| crystal | symmetry | functional | remark | result | expt. |
|---|---|---|---|---|---|
| InTl₂NaBr₆ | R3̄ | r2SCAN+rVV10 | - | energy above hull 23 meV/atom; cohesive energy 2.87 eV/atom; density 5.40 g/cm³; formation energy with spin-orbit coupling -1.096 eV/atom | - |
| IrCaBa₃O₆ | R3̄c | r2SCAN meta-GGA | - | energy above hull 0.0 meV/atom; cohesive energy 5.46 eV/atom; density 6.90 g/cm³; formation energy with spin-orbit coupling -2.527 eV/atom | - |
| BeZnI₄ | I222 | r2SCAN+rVV10 | - | energy above hull 26 meV/atom; cohesive energy 2.53 eV/atom; density 4.47 g/cm³; formation energy with spin-orbit coupling -0.617 eV/atom | - |
| Fe2V(PO4)3 | C2/c | r2SCAN+U | - | energy above hull 37 meV/atom; density 3.48 g/cm³ | - |
| C₁₈H₂₂N₂O₁₀ | P1̄ | r2SCAN+rVV10 | - | energy above hull 150 meV/atom; cohesive energy 4.89 eV/atom; density 1.60 g/cm³ | - |
| Co3B7O13Cl | R3c | r2SCAN+U | - | energy above hull 0.0 meV/atom; density 3.71 g/cm³ | - |
| TiI₃Br | P2₁/m | r2SCAN+rVV10 | - | energy above hull 12 meV/atom; cohesive energy 3.11 eV/atom; density 4.08 g/cm³; formation energy with spin-orbit coupling -0.945 eV/atom | - |
| C12H16Cl3N8Rh | P-1 | r2SCAN+rVV10 | - | energy above hull 250 meV/atom; cohesive energy 4.59 eV/atom; density 1.88 g/cm³ | - |
| BeLi₂I₄ | I4̄2m | r2SCAN+rVV10 | - | energy above hull 12 meV/atom; cohesive energy 2.90 eV/atom; density 3.83 g/cm³; formation energy with spin-orbit coupling -1.030 eV/atom | - |
| Np₃AgLi₂S₈ | R3m | r2SCAN meta-GGA | - | energy above hull 65 meV/atom; cohesive energy 4.55 eV/atom; density 5.36 g/cm³; formation energy with spin-orbit coupling -1.498 eV/atom | - |
| W₂EuFrO₈ | C2/c | r2SCAN+U | - | energy above hull 18 meV/atom; density 8.42 g/cm³ | - |
| Zn₄Si₂O₇(OH)₂·H₂O | Imm2 | r2SCAN meta-GGA | - | energy above hull 14 meV/atom; cohesive energy 4.53 eV/atom; density 3.48 g/cm³ | density 3.482 g/cm³ (hemimorphite, 298 K, X-ray diffraction) |
| InGdF₆ | Fm3̄m | r2SCAN meta-GGA | - | energy above hull 71 meV/atom; cohesive energy 5.00 eV/atom; density 4.06 g/cm³ | - |
| RbNpP₂O₈ | P3̄ | r2SCAN meta-GGA | - | energy above hull 24 meV/atom; cohesive energy 5.56 eV/atom; density 4.30 g/cm³; formation energy with spin-orbit coupling -2.674 eV/atom | - |
| Pm3SmO6 | R-3 | r2SCAN meta-GGA | 4f levels left out | energy above hull 19 meV/atom; density 6.77 g/cm³ | - |
| Sr₂SeBr₂ | R3̄m | r2SCAN+rVV10 | - | energy above hull 41 meV/atom; cohesive energy 4.28 eV/atom; density 4.05 g/cm³ | - |
| AgK₅O₂S | P4/mmm | r2SCAN+rVV10 | - | energy above hull 33 meV/atom; cohesive energy 2.99 eV/atom; density 2.51 g/cm³ | - |
| AgSbSiO₅ | Pnna | r2SCAN meta-GGA | - | energy above hull 30 meV/atom; cohesive energy 4.86 eV/atom; density 5.21 g/cm³; formation energy with spin-orbit coupling -1.815 eV/atom | - |
| MoCs₃F₆ | Fm3̄m | r2SCAN+U | - | energy above hull 0.0 meV/atom; density 4.45 g/cm³ | - |
| Ca2Br3Cl | P-3m1 | r2SCAN+rVV10 | - | energy above hull 12 meV/atom; cohesive energy 4.11 eV/atom; density 3.15 g/cm³ | - |
| Co₆SrO₁₁ | P6₃/mmc | r2SCAN+U | - | energy above hull 40 meV/atom; density 5.94 g/cm³ | - |
| K2MnAuBr6 | I4/m | r2SCAN+U+rVV10 | - | energy above hull 68 meV/atom; density 4.52 g/cm³; formation energy with spin-orbit coupling -1.181 eV/atom | - |
| BiBaK₂H | P4/mmm | r2SCAN+rVV10 | - | energy above hull 4 meV/atom; cohesive energy 2.48 eV/atom; density 4.46 g/cm³; formation energy with spin-orbit coupling -0.672 eV/atom | - |
| CsCeSiS4 | Pnma | r2SCAN+rVV10 | - | energy above hull 0.0 meV/atom; cohesive energy 4.87 eV/atom; density 3.72 g/cm³ | CsCeSiS4 (orthorhombic): density 3.656 g/cm³ (single crystal, X-ray density) |